DFT results

Crystal  Symmetry  Functional  Remark  Result
LaScSb  I4/mmm  r2SCAN-L  -  volume of the conventional unit cell 342.7 Å³; number of atoms in the cell 12
In3AgP2Se2  P-4m2  LDA  -  conventional cell volume (Z = 1) 203.8 Å³
WSrKRbO5  Ama2  r²SCAN  -  volume of the conventional unit cell 654.8 Å³; number of atoms in the cell 36
AlB2-type YB2  P6/mmm  GGA-PBEsol  -  conventional cell volume 35.47 Å³; number of formula units Z 1; volume per atom 11.82 Å³
CrBaS2  P4/nmm  LDA  -  cell volume V (Z = 2) 177.0 Å³
Ta2NbAu2  I4/mmm  r²SCAN  -  unit cell volume (Z = 2) 175.9 Å³
CrMnKCl6  Pc  GGA-PBE  -  unit cell volume 446.4 Å³; number of formula units Z 2
SnGe2Si  I-42d  r2SCAN+rVV10  -  unit-cell volume 390.4 Å³; number of formula units Z 4
NbCrYO6  Pna21  r2SCAN+U  -  cell volume V (36 atoms) 412.6 Å³; volume per atom 11.46 Å³
Ni4Pt4MnFe  P4mm  GGA-PBEsol  not the ground state  unit cell volume (10 atoms) 126.0 Å³
SnO2  P6222  rev-vdW-DF2  -  unit cell volume 206.9 Å³; number of atoms in the cell 9; volume per atom 22.99 Å³
GaZnTaHf  I-4m2  MS-B86bl  -  conventional cell volume 133.8 Å³; number of atoms in the cell 8
Nb5TaTe8  Pm  r²SCAN  -  unit cell volume (14 atoms) 369.5 Å³
MnNaRb2O4  P21/m  CHGNet 0.3.0 (machine-learned potential)  -  volume of the unit cell 293.6 Å³; number of atoms in the cell 16
Ti2P  P-62m  SevenNet-0 (machine-learned potential)  -  unit cell volume (Z = 3) 132.8 Å³
Cu2IBr  I-42d  r2SCAN+rVV10  -  unit cell volume 390.4 Å³; number of formula units Z 4; volume per atom 24.40 Å³